formula, space group, system, method, remark, result
zirconium disulfide, "P63mc, No. 186", "ε_[11-20] = +2%, uniaxial", DFT (LDA), -, computed minimum direct band gap 1.404 eV
Na2Sc2TiS6, "C2/m, No. 12", -, r2SCAN shifted to the HSE06 gap, -, computed absorption onset relative to the band gap 0.41 eV; threshold energy for direct absorption of 10 per micrometer 2.37 eV; optical absorption coefficient for vertical transitions at a wavelength of 589 nm 0.00 per μm; ideal solar cell efficiency for a 0.5 μm thick absorber with direct absorption only 13.5 %
Pt5TlSi, "P4/mmm, No. 123", -, DFT (r2SCAN), without LO-TO splitting, highest optical phonon frequency at Γ 368 cm^-1
(100)-oriented YZn2Ga2 surface, "P4/nmm, No. 129", 6.1 Å thick layer, hybrid DFT (HSE06), "doubtful: the cells may differ in a second way, such as a distortion that only some of them made, so their differences needn't come from the stated change", WF 3.83 eV
cubic barium zirconate, "Pm-3m, No. 221", Al-for-Zr substitution, r2SCAN with HSE06 band edges, -, charge-state transition level (−/0) referenced to the VBM 0.91 eV; charge-state transition level (−/0) under the CBM 3.78 eV
BaVOF4, Fdd2, -, r2SCAN+U and HSE06, -, highest polar longitudinal optical phonon frequency 1035 cm^-1
Na2CaThSe4, "P2/m, No. 10", -, r2SCAN+rVV10, -, average Na Bader charge 0.86 e; average Ca Bader charge 1.50 e; average Th Bader charge 2.24 e; average Se Bader charge -1.36 e
Mg8IrAg2, Immm, 193Ir Mössbauer spectrum, DFT (r2SCAN), -, chemical isomer shift of Ir relative to iridium metal 0.08 mm/s